With r2SCAN, we obtain for Au5K3Tl (Imma) an E_hull of 0.0 meV/atom, a cohesive energy of the solid of 2.75 eV per atom, a Fermi-level density of states of 0.27 per eV per atom, a band-structure Sommerfeld coefficient γ_band of 5.85 mJ/(mol K²), a crystal density of 9.14 g/cm³ and a DFT+SOC formation energy of -0.332 eV per atom.

With r2SCAN, we obtain for Ni3Sn4 with 2 of 9 Ni atoms replaced by Zn a relative formation volume ΔVf/V_elements of -10.0 %, a heat of formation (ΔH_form) of -0.176 eV/atom and a signed distance to the convex hull of competing phases (negative if stable) of 0.023 eV/atom.

Calculations on CaAu2Ga2 (I4/mmm) with r2SCAN yield an E_hull of 28 meV/atom, a cohesive energy of the solid of 3.50 eV per atom, a Fermi-level density of states of 0.44 per eV per atom, a band-structure Sommerfeld coefficient γ_band of 5.20 mJ/(mol K²), a crystal density of 9.30 g/cm³ and a DFT+SOC formation energy of -0.598 eV per atom.

Calculations on Ir2MgY2 (Immm) with r2SCAN yield an E_hull of 0.0 meV/atom, a cohesive energy of the solid of 5.64 eV per atom, a Fermi-level density of states of 0.46 per eV per atom, a band-structure Sommerfeld coefficient γ_band of 5.40 mJ/(mol K²), a crystal density of 9.33 g/cm³ and a DFT+SOC formation energy of -0.789 eV per atom.

With r²SCAN+U, we obtain for Co(SO4)F (P-1) a CV at 50 K of 17.5 J/(mol K), a CV at 100 K of 49.7 J/(mol K), a CV at 200 K of 93.1 J/(mol K), a CV at 298 K of 117.6 J/(mol K), a CV at 600 K of 152.6 J/(mol K) and a CV at 1000 K of 165.2 J/(mol K).

Calculations on Cu3Zn (I4/mmm) with r2SCAN yield an E_hull of 0.0 meV/atom, a cohesive energy of the solid of 3.36 eV per atom, a Fermi-level density of states of 0.27 per eV per atom, a band-structure Sommerfeld coefficient γ_band of 2.60 mJ/(mol K²) and a crystal density of 8.92 g/cm³.

With r2SCAN, we obtain for AlZnZr2 (Cmmm) an E_hull of 63 meV/atom, a cohesive energy of the solid of 4.49 eV per atom, a Fermi-level density of states of 0.69 per eV per atom, a band-structure Sommerfeld coefficient γ_band of 6.52 mJ/(mol K²) and a crystal density of 6.07 g/cm³.

Calculations on GeYZr (P4/nmm) with r2SCAN yield an E_hull of 9 meV/atom, a cohesive energy of the solid of 5.37 eV per atom, a Fermi-level density of states of 0.67 per eV per atom, a band-structure Sommerfeld coefficient γ_band of 4.77 mJ/(mol K²) and a crystal density of 6.03 g/cm³.

With PBEsol, we obtain for Cu2LiP2 (I4/mmm) a lowest optical phonon frequency at Γ (imaginary shown as negative) of 91.77 cm-1, a directionally averaged linear coefficient of thermal expansion (CTE) at room temperature of 16.36 ppm/°C, a Grüneisen coefficient at a temperature of 300 K of 1.821, a Cp (300 K) of 116.50 J/(mol K) and a S(298.15 K) of 149.55 J/(mol K).

With r²SCAN+rVV10, harmonic, at constant volume, we obtain for AlAuTe2 (I-42d) (element: Au) a lattice specific heat at 298 K in the harmonic approximation (r2SCAN) of 94.4 J/(mol K).

With r²SCAN+rVV10, we obtain for amorphous gallium-antimony-selenium (24 at.% Ga, 9 at.% Sb and 67 at.% Se) (remark: a learned potential made the glass) a vibrational entropy at 300 K of 4.88 k_B per atom and a ZPVE of 26.3 meV/atom.

Calculations on PdAuGe2 (P-3m1) with r2SCAN yield an E_hull of 93 meV/atom, a cohesive energy of the solid of 3.94 eV per atom, a Fermi-level density of states of 0.29 per eV per atom, a band-structure Sommerfeld coefficient γ_band of 2.76 mJ/(mol K²), a crystal density of 10.32 g/cm³ and a DFT+SOC formation energy of -0.125 eV per atom.

Calculations on Cu3Nb2Zn (P6_3/mmc) with r2SCAN yield an E_hull of 65 meV/atom, a cohesive energy of the solid of 4.35 eV per atom, a Fermi-level density of states of 0.73 per eV per atom, a band-structure Sommerfeld coefficient γ_band of 10.26 mJ/(mol K²) and a crystal density of 8.79 g/cm³.

Calculations on Ga2MnPd8 (C2/m) with r2SCAN yield an E_hull of 34 meV/atom, a cohesive energy of the solid of 4.25 eV per atom, a Fermi-level density of states of 0.39 per eV per atom, a band-structure Sommerfeld coefficient γ_band of 10.1 mJ/(mol K²) and a crystal density of 10.67 g/cm³.

Calculations on Co3CuGa2Ti2 (P4_2/mcm) (double counting: fixed, bands: pbesol, kelvin: 600) with PBEsol+DMFT at 600 K with a fixed double counting yield a relative DMFT spectral weight of the magnetic ions at the poorer gap edge (taken as 0 for no gap or a gap set by a wide band) of 0.00 % and an electronic heat capacity coefficient by DMFT of 36.8 mJ/(mol K²).

With r2SCAN, we obtain for SrTaO2N (Cc) a vibrational entropy at 50 K of 8.5 J/(mol K), a vibrational entropy at 100 K of 32.5 J/(mol K), a vibrational entropy at 200 K of 78.5 J/(mol K), a vibrational entropy at 298 K of 115.0 J/(mol K), a vibrational entropy at 600 K of 191.5 J/(mol K) and a vibrational entropy at 1000 K of 252.5 J/(mol K).